Q: What does PET-OMat-S (machine-learned potential) give for Ti4Ru5Al in P4/mmm?
A: The unit cell volume (Z = 1) is 144.2 Å³.

Q: What does GGA-PBE give for Ti2MoCN2 in Imm2?
A: The unit cell volume (12 atoms) is 119.2 Å³ and the volume per atom is 9.935 Å³.

Q: What does PET-OMat-S (machine-learned potential) give for RePt₃Fe₄ in Fmm2, #42 (remark: not the ground state)?
A: The unit cell volume is 407.0 Å³, the number of atoms in the cell is 32 and the volume per atom is 12.72 Å³.

Q: What does PET-OMAD-S (machine-learned potential) give for NaAuRe₂O₈ in I-4, #82?
A: The unit cell volume (24 atoms) is 329.4 Å³.

Q: What does HSE give for YZr3Al8 in R3m?
A: The unit cell volume (hexagonal axes, 36 atoms) is 654.4 Å³.

Q: What does revPBE give for HfTiO₄ in P-4m2, #115?
A: The unit cell volume (6 atoms) is 66.02 Å³.

Task: estimate the r²SCAN result for Hf3GaN2 in Immm.
Answer: unit cell volume 171.6 Å³ and number of atoms in the cell 12

Q: What does optB86b-vdW give for Li₂Ag₃H in P-3m1, #164?
A: The unit cell volume (6 atoms) is 83.04 Å³.

Task: estimate the GGA-PBEsol result for NdGaO₃ in Pnma, #62.
Answer: unit cell volume 228.3 Å³ and number of formula units Z 4

Q: What does MS0 give for SrNi₂Si₂ in I4/mmm, #139?
A: The unit cell volume (10 atoms) is 165.2 Å³.

Task: estimate the r²SCAN result for BaCo₂AsPO₈ in R3, #146 (remark: doubtful: the cell may not be fully relaxed).
Answer: unit cell volume (hexagonal axes, Z = 3) 487.4 Å³

Task: estimate the PET-OMat-S (machine-learned potential) result for AuIn₅ in Cmmm, #65.
Answer: unit cell volume (12 atoms) 307.9 Å³

Q: What does GGA-PBEsol give for Cs₃GaAs₂ in C2/c, #15?
A: The unit cell volume (24 atoms) is 1043 Å³ and the volume per atom is 43.48 Å³.

Task: estimate the GGA-PBE result for TiAlCo₆ in P4/mmm, #123.
Answer: unit cell volume 92.16 Å³ and number of atoms in the cell 8

Task: estimate the rev-vdW-DF2 result for TiNb₂MoN₄ in Pmm2, #25.
Answer: unit cell volume 82.17 Å³ and number of atoms in the cell 8

Q: What does DFT-LDA give for NaNbSeS in P-6m2, #187?
A: The unit cell volume is 145.3 Å³ and the number of atoms in the cell is 8.

Q: What does r²SCAN give for Zr₂VCo₃ in R-3m, #166?
A: The unit cell volume (hexagonal axes) is 256.7 Å³ and the number of formula units Z is 3.

Q: What does r²SCAN+SOC give for Ru3Zn2Si in P2/m?
A: The unit cell volume (Z = 1) is 78.25 Å³ and the volume per atom is 13.04 Å³.

Task: estimate the rev-vdW-DF2 result for In2TeS in Pmn21.
Answer: unit cell volume (8 atoms) 229.4 Å³

Task: estimate the HSE result for BaCaAg₄S₄ in C2/m, #12.
Answer: unit cell volume (20 atoms) 453.4 Å³ and volume per atom 22.67 Å³

Task: estimate the r²SCAN result for GaSi₃P in R3m, #160.
Answer: unit cell volume (hexagonal axes) 606.6 Å³ and number of formula units Z 6

Q: What does rVV10 give for Nb₂ZrTiS₄Se₄ in C2/m, #12?
A: The unit cell volume (24 atoms) is 529.4 Å³.

Q: What does PBE+D3 give for Cs₂CuCl₄ in Pnma, #62?
A: The unit cell volume (28 atoms) is 916.2 Å³.

Q: What does r²SCAN give for RbIn(OH)₄ in I-4, #82?
A: The unit cell volume (20 atoms) is 257.4 Å³.